First-principles data

- Pt2Te (No. 194), uniaxial strain ε = +1.5% along [1-100]: hybrid DFT (HSE06) atomic volume 19.3 Å^3/atom
- AlHI (P-1): r2SCAN+rVV10 atomic volume 24.8 Å^3/atom
- Y2Rh3Al9 (No. 63): DFT (r2SCAN) atomic volume 16.6 Å^3/atom
- LaCo3Pd2 (No. 65), uniaxial strain ε = -1% along [010]: HISS atomic volume 17.6 Å^3/atom